Simulation summary

According to DFT (PBE), Ga2NTe (No. 166) has a cell volume V (hexagonal axes, Z = 3) of 212.5 Å³ and a volume per atom of 17.71 Å³.
At the DFT (PBEsol) level, Ca4GeN4Rh4Si2Sn (No. 6) shows a volume of the unit cell of 262.0 Å³ and a number of atoms in the cell of 16.